BaSrTiSnO6 (space group Pmm2, orthorhombic) | r2SCAN+rVV10 | unit cell volume: 130.1 Å³ | number of atoms in the cell: 10
C15 ScNi2 | r2SCAN+rVV10 | unit cell volume: 319.2 Å³ | number of atoms in the cell: 24 | volume per atom: 13.30 Å³
W3Mo (space group R-3m, rhombohedral) | PBE | unit cell volume (hexagonal axes): 193.0 Å³ | number of formula units Z: 3
FePt2 (space group P-3m1, trigonal) | PBE | unit cell volume: 43.97 Å³ | number of formula units Z: 1
Ti3V2Si3 (space group P63/mcm) | PBE | unit cell volume (16 atoms): 230.6 Å³ | volume per atom: 14.41 Å³
Cu5AgP2 (space group P-4) | r2SCAN+rVV10 | unit cell volume: 421.8 Å³ | number of atoms in the cell: 32 | volume per atom: 13.18 Å³
TaWO5 (space group C2/c, monoclinic) | SevenNet-0 (machine-learned potential) | unit cell volume (Z = 4): 465.7 Å³ | volume per atom: 16.63 Å³
HfNbNi (space group P4/nmm, tetragonal) | PBEsol | unit cell volume (6 atoms): 97.53 Å³
zero-dimensional perovskite Cs4PbBr6 (space group R-3c) | PBE | unit cell volume (hexagonal axes, Z = 6): 3011 Å³
La2Y4Li5Cd (space group I4/mmm, tetragonal) | SevenNet-l3i5 (machine-learned potential) | unit cell volume (24 atoms): 653.6 Å³ | volume per atom: 27.23 Å³
NbRe (space group Cmmm, orthorhombic) | r2SCAN | unit cell volume: 64.45 Å³ | number of atoms in the cell: 4
BeZn3Se4 (space group I-42m, tetragonal) | PBEsol | unit cell volume: 334.3 Å³ | number of atoms in the cell: 16
double perovskite NaBa2O6I | BEEF-vdW | unit cell volume (40 atoms): 605.5 Å³
BaLaZn2Ga2 (space group P-3m1, trigonal) | LAK | unit cell volume: 161.8 Å³ | number of atoms in the cell: 6
β-Sn (space group I41/amd) | r2SCAN+rVV10 | unit cell volume (4 atoms): 108.5 Å³
BeNi2F9 (space group P1) | r2SCAN+U | unit cell volume: 127.9 Å³ | number of formula units Z: 1